{"formula": "Ba2GaGeAs", "sg": "P21/m", "xc": "r2SCAN+rVV10", "states at the Fermi level per eV per atom of its element (As 4p)": 0.017}
{"formula": "InTi5Se2S6", "sg": "C2/m", "xc": "r²SCAN", "states at the Fermi level per eV per atom of its element (In 5s)": 0.031, "states at the Fermi level per eV per atom of its element (In 5p)": 0.089, "states at the Fermi level per eV per atom of its element (Ti 3d)": 0.85, "states at the Fermi level per eV per atom of its element (Se 4p)": 0.10, "states at the Fermi level per eV per atom of its element (S 3p)": 0.058}
{"formula": "monoclinic Cl6HfPu", "sg": "C2/m", "xc": "r2SCAN+rVV10", "states at the Fermi level per eV per atom of its element (Pu 6d)": 0.077, "states at the Fermi level per eV per atom of its element (Pu 5f)": 0.96, "states at the Fermi level per eV per atom of its element (Hf 5d)": 0.37, "states at the Fermi level per eV per atom of its element (Cl 3p)": 0.016}
{"formula": "monoclinic Ag2Ba3Ga4", "sg": "C2/m", "xc": "r²SCAN", "states at the Fermi level per eV per atom of its element (Ba 5d)": 0.54, "states at the Fermi level per eV per atom of its element (Ag 4d)": 0.058, "states at the Fermi level per eV per atom of its element (Ga 4s)": 0.033, "states at the Fermi level per eV per atom of its element (Ga 4p)": 0.66}
{"formula": "Gd5Ru2", "sg": "C2/c", "xc": "r²SCAN", "states at the Fermi level per eV per atom of its element (Gd 5d)": 0.71, "states at the Fermi level per eV per atom of its element (Gd 4f)": 0.019, "states at the Fermi level per eV per atom of its element (Ru 4d)": 0.36}
{"formula": "hexagonal C15La12Mn5", "sg": "P-62m", "xc": "r²SCAN", "states at the Fermi level per eV per atom of its element (La 5d)": 0.28, "states at the Fermi level per eV per atom of its element (La 4f)": 0.034, "states at the Fermi level per eV per atom of its element (Mn 3d)": 0.27, "states at the Fermi level per eV per atom of its element (C 2p)": 0.065}
{"formula": "hexagonal Al2Pt3Ti3", "sg": "P63/mcm", "xc": "r²SCAN", "states at the Fermi level per eV per atom of its element (Ti 3d)": 0.77, "states at the Fermi level per eV per atom of its element (Pt 5d)": 0.15, "states at the Fermi level per eV per atom of its element (Al 3p)": 0.28}
{"formula": "orthorhombic InIr2Sr6", "sg": "Immm", "xc": "r²SCAN", "states at the Fermi level per eV per atom of its element (Sr 4d)": 0.26, "states at the Fermi level per eV per atom of its element (Ir 5d)": 0.35, "states at the Fermi level per eV per atom of its element (In 5s)": 0.026, "states at the Fermi level per eV per atom of its element (In 5p)": 0.62}
{"formula": "CrRh5Ir2", "sg": "I4/mmm", "xc": "r²SCAN", "states at the Fermi level per eV per atom of its element (Cr 3d)": 0.91, "states at the Fermi level per eV per atom of its element (Rh 4d)": 0.86, "states at the Fermi level per eV per atom of its element (Ir 5d)": 0.98}
{"formula": "orthorhombic AuCu2La", "sg": "Cmcm", "xc": "r²SCAN", "states at the Fermi level per eV per atom of its element (La 5d)": 0.98, "states at the Fermi level per eV per atom of its element (La 4f)": 0.11, "states at the Fermi level per eV per atom of its element (Cu 3d)": 0.070, "states at the Fermi level per eV per atom of its element (Au 5d)": 0.063}
{"formula": "tetragonal GeNb2Ta", "sg": "I-4", "xc": "r²SCAN", "states at the Fermi level per eV per atom of its element (Ta 5d)": 0.65, "states at the Fermi level per eV per atom of its element (Nb 4d)": 0.81, "states at the Fermi level per eV per atom of its element (Ge 4s)": 0.014, "states at the Fermi level per eV per atom of its element (Ge 4p)": 0.11}
{"formula": "orthorhombic AlNbZn", "sg": "Amm2", "xc": "r²SCAN", "states at the Fermi level per eV per atom of its element (Nb 4d)": 0.49, "states at the Fermi level per eV per atom of its element (Zn 3d)": 0.010, "states at the Fermi level per eV per atom of its element (Al 3p)": 0.087}
{"formula": "tetragonal Cs3F6Li2", "sg": "I4/mmm", "xc": "r²SCAN", "states at the Fermi level per eV per atom of its element (F 2p)": 0.69}
{"formula": "hexagonal PdSbSr", "sg": "P-6m2", "xc": "r2SCAN+rVV10", "states at the Fermi level per eV per atom of its element (Sr 4d)": 0.29, "states at the Fermi level per eV per atom of its element (Pd 4d)": 0.35, "states at the Fermi level per eV per atom of its element (Sb 5s)": 0.020, "states at the Fermi level per eV per atom of its element (Sb 5p)": 0.73}
{"formula": "monoclinic GaNPtSr2", "sg": "P21/m", "xc": "r²SCAN", "states at the Fermi level per eV per atom of its element (Sr 4d)": 0.26, "states at the Fermi level per eV per atom of its element (Pt 5d)": 0.11, "states at the Fermi level per eV per atom of its element (Ga 4s)": 0.068, "states at the Fermi level per eV per atom of its element (Ga 4p)": 0.31, "states at the Fermi level per eV per atom of its element (N 2p)": 0.19}
{"formula": "Sr2Ir4AlSi3", "sg": "P-4m2", "xc": "r²SCAN", "states at the Fermi level per eV per atom of its element (Sr 4d)": 0.33, "states at the Fermi level per eV per atom of its element (Ir 5d)": 0.32, "states at the Fermi level per eV per atom of its element (Al 3p)": 0.33, "states at the Fermi level per eV per atom of its element (Si 3p)": 0.28}